formula; space group; system; method; result
BaHg₂Tl₂; I4/mmm, No. 139; element: Ba; PBEsol, harmonic; "ratio of upper to lower edge frequency of the lowest phonon band gap (PBEsol, 1 if no gap) 1.17; ZPE (PBEsol) 11.2 meV per atom; harmonic lattice entropy at 298 K from PBEsol phonons 296.5 J/(mol K); vibrational heat capacity at 298 K from PBEsol harmonic phonon calculations 123.5 J/(mol K); average Ba vibrational frequency (PBEsol) 58 cm-1; PBEsol rms displacement of Ba along one axis at 298 K 0.153 Å"
Cs₂AuI₇; I4/mmm, No. 139; element: Cs; PBEsol, harmonic; "ratio of upper to lower edge frequency of the lowest phonon band gap (PBEsol, 1 if no gap) 1.07; ZPE (PBEsol) 11.4 meV per atom; harmonic lattice entropy at 298 K from PBEsol phonons 640 J/(mol K); vibrational heat capacity at 298 K from PBEsol harmonic phonon calculations 246 J/(mol K); average Cs vibrational frequency (PBEsol) 19 cm-1"
LuNiSi₃; Cmmm, No. 65; element: Ni; PBEsol, harmonic; "ratio of upper to lower edge frequency of the lowest phonon band gap (PBEsol, 1 if no gap) 1.03; ZPE (PBEsol) 46.5 meV per atom; harmonic lattice entropy at 298 K from PBEsol phonons 128.5 J/(mol K); average Ni vibrational frequency (PBEsol) 234 cm-1; average force constant of the Ni atoms from DFT-PBEsol 225 N/m; PBEsol rms displacement of Ni along one axis at 0 K 0.0385 Å"
Cs2Pt3Se4; Fmmm; element: Cs; PBEsol, harmonic; "ratio of upper to lower edge frequency of the lowest phonon band gap (PBEsol, 1 if no gap) 1.27; ZPE (PBEsol) 22.4 meV per atom; harmonic lattice entropy at 298 K from PBEsol phonons 404.1 J/(mol K); average Cs vibrational frequency (PBEsol) 49 cm-1; average force constant of the Cs atoms from DFT-PBEsol 20 N/m"